Li3BaYMg2Sb4 (P3m1) (temperature: 600, bands: hse06, carriers: electrons, doping: 19) was studied in r2SCAN's bands fitted to HSE06's (with spin-orbit coupling), where its band gap used in the calculation (HSE06 with spin-orbit coupling) equals 0.52 eV. AlGa$_{2}$N$_{3}$ (Imm2, orthorhombic) (at 300 K) was studied in r2SCAN, where its a-axis lattice thermal conductivity of a single 100 nm grain equals 50 W m⁻¹ K⁻¹, its b-axis lattice thermal conductivity of a single 100 nm grain equals 27 W m⁻¹ K⁻¹ and its phonon thermal conductivity in the c direction inside one 100 nm grain equals 30 W m⁻¹ K⁻¹. AlFeF$_{6}$(01-12) surface (R-3, rhombohedral) (top layer F, then 2 F) was studied in r2SCAN+U, where its displacement of surface fluorine atoms away from the middle of the slab equals 0.00 angstrom. The $\mathrm{C_{i}}$ defect in SnNi$_{2}$ (P6$_{3}$/mmc, hexagonal) was studied in r2SCAN (remark: with the framework broken), where its binding energy of a single interstitial C atom equals -1.81 eV. Within r2SCAN+D3(BJ), GaInS$_{3}$ (R3m, rhombohedral) is found to have a ΔE$_{f}$ of -0.73 eV per atom. SrHfO3 (R-3c) was studied in HSE06, where its optical dielectric constant equals 3.88, its index of refraction (n) equals 1.97, its birefringence Δn equals 0.023, its optical reflectivity at photon energies below E$_{g}$ equals 0.107 and its electronic polarizability equals 8.01 Å³ per formula unit. Within r2SCAN with HSE06 band edges, the $\mathrm{V_{F}}$ defect in cesium hexafluorohafnate (P-3m1, trigonal) (in the growth that favours it most) is found to have a formation energy at the VBM for charge state +1 of -5.89 eV, a formation energy at the VBM for charge state 0 of 1.32 eV and a formation energy at the VBM for charge state -1 of 10.17 eV. Within r2SCAN, ScZrFeSi2 (C2/m) is found to have a relative change in magnetic moment per unit volumetric strain, (dM/M)/(dV/V) of 2.20 and a bulk modulus (K) of 127 GPa.